Q: What does DFT (r2SCAN) give for the Ca-Mg-Ag compound Ca$_{8}$Mg$_{2}$Ag (C2/m, No. 12)?
A: The first-neighbor distance r(Ca–Ag) is 3.02 Å and the first-neighbor distance r(Ca–Mg) is 3.34 Å.

Task: estimate the DFT (r2SCAN) result for MgPd3 (Pmmn).
Answer: first-neighbor distance r(Mg–Pd) 2.75 Å and smallest palladium–palladium separation d$_{min}$ 2.76 Å

Task: estimate the r2SCAN+rVV10 result for cesium gallium iodide (CsGa$_{3}$I$_{8}$) (C2/m, No. 12).
Answer: first-neighbor distance r(Ga–I) 2.54 Å and first-neighbor distance r(Cs–I) 3.83 Å

Task: estimate the DFT (r2SCAN) result for YPd3Al2 (P63/mmc).
Answer: first-neighbor distance r(Pd–Al) 2.53 Å and first-neighbor distance r(Y–Pd) 2.95 Å

Task: estimate the DFT (r2SCAN) result for the Mo-Pt compound MoPt (P4/mmm, No. 123).
Answer: smallest molybdenum–molybdenum separation d$_{min}$ 2.71 Å and smallest platinum–platinum separation d$_{min}$ 2.71 Å

Task: estimate the DFT (r2SCAN) result for the Er-Tl compound ErTl (Pm$\bar{3}$m, No. 221).
Answer: first-neighbor distance r(Er–Tl) 3.24 Å

Q: What does r2SCAN+rVV10 give for Cu$_{2}$Ba$_{2}$Te$_{2}$S (C2/m, No. 12)?
A: The first-neighbor distance r(Cu–S) is 2.38 Å, the first-neighbor distance r(Cu–Te) is 2.67 Å and the first-neighbor distance r(Ba–S) is 3.04 Å.

Q: What does r2SCAN+rVV10 give for BaIn2P2 (P63/mmc)?
A: The first-neighbor distance r(In–P) is 2.65 Å and the first-neighbor distance r(Ba–P) is 3.20 Å.

Q: What does DFT (r2SCAN) give for the La-Ga-Al compound La$_{6}$Ga$_{2}$Al (Immm, No. 71)?
A: The smallest gallium–gallium separation d$_{min}$ is 2.59 Å, the first-neighbor distance r(La–Ga) is 3.10 Å and the first-neighbor distance r(La–Al) is 3.29 Å.

Q: What does DFT (r2SCAN) give for Rb$_{2}$CsSiF$_{7}$ (P4/mbm, No. 127)?
A: The first-neighbor distance r(Si–F) is 1.69 Å, the first-neighbor distance r(Rb–F) is 2.86 Å and the first-neighbor distance r(Cs–F) is 2.93 Å.

Q: What does DFT (r2SCAN) give for YSc3Ir2 (Pmc21)?
A: The first-neighbor distance r(Sc–Ir) is 2.64 Å and the first-neighbor distance r(Y–Ir) is 2.88 Å.

Task: estimate the r2SCAN+rVV10 result for thallium magnesium uranium telluride (Tl$_{2}$MgUTe$_{4}$) (P2/m, No. 10).
Answer: first-neighbor distance r(Mg–Te) 3.00 Å, first-neighbor distance r(U–Te) 3.04 Å and first-neighbor distance r(Tl–Te) 3.40 Å